When monoclinic RhSnTe (P2_1/c) is calculated with HSE06 + SOC, the intrinsic thermopower along the most conductive direction at 300 K is 482 μV/K, the intrinsic thermopower along the most conductive direction at 600 K is 141 μV/K, the intrinsic thermopower along the most conductive direction at 900 K is 6 μV/K, the Seebeck coefficient α without doping (second most conductive axis, T = 300 K) is -11 μV/K, the Seebeck coefficient α without doping (second most conductive axis, T = 600 K) is 35 μV/K and the Seebeck coefficient α without doping (second most conductive axis, T = 900 K) is 122 μV/K.
We ran DFT-HSE06 on monoclinic NaSmP4O12 (P2_1/c) (remark: 4f levels left out) and found that its theoretical electronic band gap is 7.70 eV.
When rhombohedral NaEuS2 (R-3m) is calculated with DFT-HSE06, the theoretical E_g^dir is 1.51 eV.
We ran HSE06+D3 on chalcopyrite copper gallium telluride (I-42d) and found that its theoretical E_g^dir is 1.58 eV, its density ρ is 6.15 g cm⁻³ and its energy above the lowest-energy combination of other phases is -46 meV atom⁻¹. Experimentally, CuGaTe2 (I-42d) has a band gap of 1.24 eV (chalcopyrite, direct) and a density of 5.99 g/cm³ (chalcopyrite).
When Fm-3m NaF(100) on F-43m GaN(100) is calculated with r2SCAN+rVV10 with HSE06 band edges, the valence band offset (NaF relative to GaN) is -5.37 eV and the conduction band offset (NaF relative to GaN) is 0.462 eV.
When tetragonal Nb5Cr4Ru (P4/mmm) is calculated with r2SCAN + SOC, the orbital moment μ_L of Ru for spins parallel to the c axis is 0.003 μ_B and the Ru orbital moment for magnetization along the a axis is 0.003 μ_B.
We ran DFT-r2SCAN on tetragonal La5Cu2Zn (I4/mcm) and found that its electric field gradient V_zz at Cu is -3.73 ×10²¹ V/m², its quadrupole asymmetry parameter for copper is 0.36, its abs(C_Q) for Cu is 19.9 MHz, its highest NQR transition frequency for Cu is 10.1 MHz, its electric field gradient V_zz at Zn is 2.76 ×10²¹ V/m² and its quadrupole asymmetry parameter for zinc is 0.00.
We ran HSE06+D3(BJ) on monoclinic Bi4Te4SeS (P2/m) and found that its conduction-band effective mass is 0.09 m_e.
When Sr3GaN3 (P63/m) is calculated with DFT-r2SCAN, the m_h (∥ ab) is 12 m_e and the hole effective mass along c is 0.69 m_e.
When tetragonal Hf2Ge (I4/mcm) is calculated with DFT-HSE06 (remark: doubtful: it includes the strain energy of another functional's geometry), the E_f is -0.74 eV atom⁻¹.
We ran DFT-r2SCAN on orthorhombic Ga5BSb6 (Pmm2) and found that its lowest ω_opt(Γ) (< 0 if imaginary) is 46.41 1/cm, its directionally averaged lattice thermal conductivity κ_L at 300 K is 21.54 W m⁻¹ K⁻¹ and its mean κ_lat of the monoisotopic crystal at T = 300 K is 21.99 W m⁻¹ K⁻¹.
We ran DFT-r2SCAN on Mg3RhAg2 (P4/mmm) and found that its imaginary part of the interband dielectric function at 0.5 eV is 90, its imaginary part of the interband dielectric function at 0.75 eV is 57, its imaginary part of the interband dielectric function at 1 eV is 26, its imaginary part of the interband dielectric function at 1.25 eV is 25, its imaginary part of the interband dielectric function at 1.5 eV is 17 and its imaginary part of the interband dielectric function at 2 eV is 9.8.
We ran DFT-r2SCAN on Rb2LiPuF6 (Fm-3m) and found that its E above hull is 66 meV atom⁻¹, its energy of cohesion is 4.58 eV atom⁻¹, its density ρ is 5.42 g cm⁻³ and its energy of formation including the spin-orbit interaction is -3.409 eV atom⁻¹.
We ran DFT-r2SCAN on the W 4f core level of monoclinic Sr3W2O9 (C2/c) (reference: tungsten, in space group 229) and found that its core-level binding energy referenced to the VBM is 32.96 eV, its core-level shift (CLS) is 1.56 eV, its initial-state shift is -0.02 eV and its relaxation contribution to the binding energy shift is 1.58 eV.
We ran r2SCAN+rVV10 shifted to the HSE06 gap on monoclinic RbCrP2Se2S5 (C2) and found that its long-wavelength index of refraction is 2.36, its optical permittivity ε_opt is 5.57, its 589 nm refractive index is 2.52, its birefringence in the long-wavelength limit is 0.174, its optical birefringence at 589 nm is 0.236 and its constringence is 9.7.
We ran DFT-r2SCAN on tetragonal Ca2NiZn7 (P-4m2) and found that its density ρ is 5.55 g cm⁻³.
When BAs (P63mc) (carriers: holes) is calculated with a thermal average over PBEsol's bands (fitted to HSE06's, with spin-orbit coupling), the conductivity effective mass of holes from the HSE06 band structure is 0.404 m_e.
We ran DFT-r2SCAN on orthorhombic Nb14RhGa (Cmmm) and found that its Nb 4d electron count per atom (filled states) is 4.2, its centroid of the occupied Nb 4d PDOS (E_F = 0) is -1.81 eV, its Rh 4d electron count per atom (filled states) is 8.1, its centroid of the occupied Rh 4d PDOS (E_F = 0) is -3.27 eV, its Ga 4s electron count per atom (filled states) is 1.1 and its centroid of the occupied Ga 4s PDOS (E_F = 0) is -7.12 eV.
When the hydrogen interstitial in double perovskite Sr2DyNbO6 (at the chemical potential limit most favorable to the defect) is calculated with r2SCAN with HSE06 band edges, the energy of defect formation with the Fermi level at the gap centre is 0.46 eV.
When Si (100) with a CaMoO4 (001) overlayer is calculated with r2SCAN+rVV10, the W_sep is 1.47 J m-2, the minimum atom–atom distance between film and substrate is 1.65 Å and the interface dipole Δ is -0.286 eV.
When tetragonal Mn2CoGaC (P4/mmm) is calculated with DFT-r2SCAN, the net magnetic moment μ is 1.49 μ_B/atom.
We ran DFT-r2SCAN on monoclinic CaGe4O9 (C2) and found that its maximum polar LO phonon wavenumber is 937 1/cm.
When I-42d CuGaTe2(110) on I-42d CuInTe2(110) is calculated with DFT-HSE06, the valence band offset (CuGaTe2 relative to CuInTe2) is 0.03 eV.
We ran DFT-r2SCAN on Ba2Au3Al4Sn (P-4m2) and found that its Sn 5s electron count per atom (filled states) is 1.4, its centroid of the occupied Sn 5s PDOS (E_F = 0) is -7.65 eV, its Sn 5p electron count per atom (filled states) is 3.0 and its centroid of the occupied Sn 5p PDOS (E_F = 0) is -3.29 eV.